[PBEsol] zirconium dialuminide (ZrAl2) in P6/mmm (remark: doubtful): density of states within about 0.2 eV of the Fermi level = 0.399 states/eV per atom
[HSE06] F3RbSn in R-3: computed band gap = 4.72 eV
[r²SCAN+rVV10] F6LiRu in R-3: density = 3.95 g/cm³, energy above competing phases = -102 meV/atom, cohesive energy = 4.06 eV/atom
[r²SCAN+rVV10] Ag3F6P in P-31m: formation energy = -1.82 eV per atom
[PBEsol] L12 Ag3In, under biaxial strain of -0.5% in the (001) plane: resistivity times mean free path, ρλ (along c) = 9.250 10⁻¹⁶ Ω m²
[r²SCAN+rVV10] BaC2Ni in P-6m2: volume = 25.2 Å³ per atom
[r2SCAN] Zr3Tl2N2 in R-3m: formation energy = -1.07 eV per atom
[r2SCAN] CdF3Na in R3c: computed least direct gap = 4.22 eV
[a learned potential, harmonic, on a structure that the potential relaxed and DFT didn't] GdH6MgOs in F-43m, element: H: lowest optical phonon at Γ (negative if imaginary) by a learned potential = 129 cm⁻¹, highest phonon at Γ without the LO shift by a learned potential = 1859 cm⁻¹, lowest phonon among the waves that double the cell (negative if imaginary) by a learned potential = 65 cm⁻¹, most imaginary phonon (negative, or 0 if there is none) by a learned potential = 0 cm⁻¹, top of the phonon spectrum by a learned potential = 1859 cm⁻¹, mean phonon frequency by a learned potential = 744 cm⁻¹
[LDA] CsCl-type MgTl: density of states within about 0.2 eV of the Fermi level = 0.363 states/eV per atom, mean Fermi velocity = 13.70 10⁵ m/s, shear modulus (Hill average) = 5.97 GPa, Young's modulus (Hill average) = 17.14 GPa, elastic constant C11 = 48.35 GPa, elastic constant C12 = 42.14 GPa
[HSE06] BaNiO3Rb in P21/m: largest atomic moment = 1.89 μB, magnetisation = 0.00 T, lead of parallel spins over the best other order = -206 meV per magnetic atom
[PBEsol] CMoW in I-4m2: lowest optical phonon at the zone centre (negative if imaginary) = 132.6 cm⁻¹, resistivity from phonons at 300 K (in the basal plane) = 20.15 μΩ cm, resistivity from phonons at 300 K (along c) = 25.20 μΩ cm, electron-phonon coupling constant λ = 0.458, electrons' mean free path at 300 K = 5.879 nm